First-principles data

## YI3, freestanding sheet
HLE16 results
electron affinity: 4.7 eV

## Ba3CaPt2O9 [C2/c, monoclinic]
r2SCAN meta-GGA results
calculated Eg (with SOC): 0.00 eV

## orthorhombic AgInSe2, hole-type charge carriers
HSE06+SOC results
Seebeck coefficient (1e+18 cm⁻³ doping, 900 K): 632 uV/K
Seebeck coefficient (1e+19 cm⁻³ doping, 900 K): 462 uV/K
Seebeck coefficient (1e+20 cm⁻³ doping, 900 K): 272 uV/K
Seebeck coefficient (1e+21 cm⁻³ doping, 900 K): 116 uV/K

## K4NaPu3O12 [C2/m, monoclinic]
r2SCAN+U results
mean Bader effective charge QB of K: 0.87 e
mean Bader effective charge QB of Na: 0.90 e
mean Bader effective charge QB of Pu: 2.71 e
mean Bader effective charge QB of O: -1.04 e

## Ba3Sb2P [P-62m, hexagonal]
r2SCAN meta-GGA results
r2SCAN Eg w/o SOC: 0.53 eV

## C14H6Br2O2 [P-1]
r2SCAN+rVV10 results
per-atom electron population of the occupied Br(4p) states: 5.0
occupied Br 4p band centre relative to the VBM: -2.38 eV

## CaSbAs [Cmcm]
r2SCAN+rVV10 results
calculated Eg (with SOC): 0.00 eV

## C8H4O4Sn [C2, monoclinic], electron transport
r2SCAN+SOC results
(PF/τ)_max (300 K): 7.4 ×10¹⁰ W/(m K² s)
(PF/τ)_max (600 K): 12 ×10¹⁰ W/(m K² s)
(PF/τ)_max (900 K): 14 ×10¹⁰ W/(m K² s)

## InTa7O19 [P-6c2, hexagonal]
r2SCAN meta-GGA results
remark: without LO-TO splitting
highest-frequency Γ mode without LO–TO splitting: 996 1/cm

## Zr8Fe2Rh [C2/m, monoclinic]
r2SCAN meta-GGA results
atomic volume: 20 Å³/atom

## RbZnScF6 [Imma, orthorhombic]
r2SCAN meta-GGA results
electron DOS effective mass: 0.58 m0
effective density of states in the conduction band at 300 K: 1.1e+19 per cm³
gap to the next-higher conduction band: 0.29 eV
mh*: 3.6 m0
m*_DOS,h: 6.8 m0
hole effective density of states (Nv) at 300 K: 4.4e+20 per cm³

## CaYSe2 [R-3m, rhombohedral], +1.5% biaxial strain in the (0001) plane
PET-MAD-S 1.6 (machine-learned potential) results
ΔE vs. the undeformed cell: 3.249 meV atom⁻¹
average in-plane normal stress (+ tensile, − compressive): 1.395 GPa

## Sr2Rh4Ga3Sn [P-4m2, tetragonal]
r2SCAN meta-GGA results
EFG tensor eigenvalue Vzz for Sr: 0.47 ×10²¹ V/m²
Sr-site field-gradient asymmetry parameter: 0.06
magnitude of the Sr quadrupole coupling constant: 3.47 MHz
highest ν_NQR(Sr): 0.578 MHz
EFG tensor eigenvalue Vzz for Sn: -7.45 ×10²¹ V/m²
Sn-site field-gradient asymmetry parameter: 0.00

## Sc3Rh4CoC2 [P4/mbm, tetragonal]
DFT (PBE) results
atomic volume: 13 Å³/atom

## wurtzite ZnO [P63mc], Ag on Zn's site next to Li on Zn's site
HSE06 hybrid DFT results
(0/−) thermodynamic transition level above the valence band edge: 0.67 eV
(0/−) thermodynamic transition level below the conduction band edge: 1.86 eV
(−/2−) thermodynamic transition level above the valence band edge: 1.75 eV
(−/2−) thermodynamic transition level below the conduction band edge: 0.78 eV

## (010) Ag2SbBS4 surface [Pmn21, orthorhombic], 2 Ag termination above 2 S, from the bulk band edges
HSE06 hybrid DFT results
surface electron affinity: 4.0 eV